DFT results

r2SCAN predicts that rhombohedral Fe5Ni2 [No. 166] has a volume of the unit cell (hexagonal axes) of 241.3 Å³ and a number of atoms in the cell of 21. MACE-MPA-0 (machine-learned potential) predicts that TiNbC [R3m] has a volume of the conventional unit cell (hexagonal axes, Z = 3) of 123.5 Å³. PET-OMat-S (machine-learned potential) predicts that TiTa3Si2 [Fmm2] has a conventional cell volume of 384.2 Å³ and a number of atoms in the cell of 24. rev-vdW-DF2 gives gamma-GaSe [No. 160] a cell volume V (hexagonal axes) of 298.9 Å³ and a number of atoms in the cell of 12. r2SCAN+rVV10 predicts that monoclinic BaFe2O4 [No. 5] has a cell volume V of 443.2 Å³ and a number of formula units Z of 4. PBEsol gives orthorhombic RhCo2Cu2Al [No. 44] a unit cell volume of 144.3 Å³, a number of formula units Z of 2 and a volume per atom of 12.03 Å³. rVV10 gives orthorhombic C5H7I2N5 [No. 62] a unit cell volume (76 atoms) of 1011 Å³. LDA predicts that Heusler LiAg2In has a cell volume V of 266.2 Å³ and a number of formula units Z of 4. PBEsol+D3 gives triclinic In4AlAsP3Sb [No. 1] a volume of the unit cell of 262.9 Å³, a number of formula units Z of 1 and a volume per atom of 26.29 Å³. r2SCAN predicts that tetragonal spinel Cu2GeO4 has a unit cell volume (28 atoms) of 302.7 Å³ and a volume per atom of 10.81 Å³. HSE06 gives trigonal Al2P [No. 164] a unit cell volume (6 atoms) of 100.6 Å³. HSE06+D3 gives monoclinic Li2H8AsPC2O6 [No. 4] a conventional cell volume of 401.3 Å³ and a number of formula units Z of 2.